Fe6Mn2Cr (No. 12)
functional: r2SCAN meta-GGA
formation energy: 0.1 eV per atom

La2Mg6Sn3 (P-62m)
functional: r2SCAN meta-GGA
formation energy: -0.5 eV per atom

BiSbS2F2 (Pmn21)
functional: PET-MAD-S 1.6+D3(BJ) (machine-learned potential)
formation energy: -1.4 eV per atom

AlNi3La2Ge4 (No. 115)
functional: r2SCAN meta-GGA
formation energy: -0.7 eV per atom

U3O8 (No. 65)
functional: r²SCAN+U
formation energy: -3.4 eV per atom
expt.: U3O8 (orthorhombic, Amm2): formation enthalpy -3574.8 kJ/mol (298 K)

In2ZnPdRh2Zr3 (No. 38)
functional: r2SCAN meta-GGA
formation energy: -0.7 eV per atom

BaAsBS4 (No. 12)
functional: SCAN
remark: doubtful: it includes the strain energy of another functional's geometry
formation energy: -1.0 eV per atom

KNaC2 (Pnma)
functional: r2SCAN meta-GGA
formation energy: 0.1 eV per atom

Ga7P3N2Sb2 (R3m)
functional: r2SCAN meta-GGA
formation energy: -0.1 eV per atom

Hf2TeO6 (No. 14)
functional: r²SCAN+rVV10
formation energy: -2.9 eV per atom

In2ZnGeO6 (No. 164)
functional: rev-vdW-DF2
formation energy: -1.4 eV per atom